DFT results

Formula	Space group	Theory	Result
poitevinite (CuSO4·H2O)	-	r2SCAN+U	volume of the conventional unit cell 176.0 Å³; number of formula units Z 2
NaBe2(BO3)F2	R32	DFT (r2SCAN)	cell volume (hexagonal axes, Z = 3) 272.7 Å³; volume per atom 10.10 Å³
CaFCl	R-3m	r2SCAN+D3(BJ)	volume of the unit cell (hexagonal axes, Z = 6) 363.0 Å³; volume per atom 20.17 Å³
2H-Si0.5Ge0.5	-	GFN1-xTB (tight binding)	unit cell volume (4 atoms) 92.64 Å³
intermetallic NiPt2Ag2	R-3m	r2SCAN+rVV10	conventional cell volume (hexagonal axes) 224.8 Å³; number of formula units Z 3
intermetallic Cu3NiAl4	P4/mmm	optB88-vdW	unit cell volume 103.5 Å³; number of atoms in the cell 8
C6H9ClN2O6S	P21	r2SCAN+rVV10	volume of the unit cell 480.0 Å³; number of formula units Z 2; volume per atom 9.600 Å³
intermetallic Li2IrIn	F-43m	BEEF-vdW	unit cell volume 254.9 Å³; number of atoms in the cell 16